DFT results

When ScCoGe in P-62m (double counting: fixed, kelvin: 600) is calculated with PBEsol+DMFT at 600 K with a fixed double counting, the minimum of the magnetic-ion character at the VBM and at the CBM (DMFT, 0 if gapless or if the gap is set by a wide band) is 0.00 %.
When CaCrTeO$_{6}$ in P-31c is calculated with r²SCAN, the energy separation to the next valence band of the same spin is 0.00 eV.
We ran r2SCAN+rVV10 on CsAlSe$_{2}$ in C2/c and found that its E above hull is 0.0 meV/atom, its cohesive energy is 3.87 eV atom⁻¹ and its theoretical density is 3.97 g/cm3.
We ran r²SCAN on Ag$_{2}$SF in Imma and found that its 4d-projected local density of states at the Fermi level per eV per silver atom is 0.26, its 3p-projected local density of states at the Fermi level per eV per sulfur atom is 0.81 and its 2p-projected local density of states at the Fermi level per eV per fluorine atom is 0.079.